Calculated properties

## CdHgSeTe in R3m
Stillinger-Weber (force field) results
unit cell volume (hexagonal axes): 368.0 Å³
number of formula units Z: 3

## Al$_5$Cu$_2$Ni$_2$Ru in No. 99
r²SCAN results
conventional cell volume (10 atoms): 125.5 Å³